rev-vdW-DF2 run on boron nitride (space group P-6m2) finished: elastic stiffness constant C33 = 35.10 GPa, elastic stiffness constant C44 = 5.89 GPa, ν (Hill average) = 0.220 [measured: BN (cubic, F-43m): Poisson's ratio 0.12 (polycrystal, 298 K)]
PBEsol run on Al3 N2 P1 (space group P3m1) finished: elastic stiffness constant C33 = 307.8 GPa, elastic stiffness constant C44 = 46.66 GPa, ν (Hill average) = 0.313, calculated Vickers hardness (empirical relation) = 8.280 GPa, polycrystalline P-wave velocity = 8.284 km/s, transverse acoustic velocity vT in polycrystalline form = 4.319 km/s
PBEsol run on MgTiSe3 (space group R-3) finished: elastic stiffness constant C33 = 99.59 GPa, elastic stiffness constant C44 = 26.50 GPa, ν (Hill average) = 0.315, polycrystalline P-wave velocity = 4.610 km/s, transverse acoustic velocity vT in polycrystalline form = 2.398 km/s, Debye temperature (elastic) = 286.6 K
PBEsol run on L10 NiCu finished: elastic stiffness constant C33 = 259.6 GPa, elastic stiffness constant C44 = 115.6 GPa, ν (Hill average) = 0.338, polycrystalline P-wave velocity = 5.670 km/s, transverse acoustic velocity vT in polycrystalline form = 2.804 km/s, Debye temperature (elastic) = 424.7 K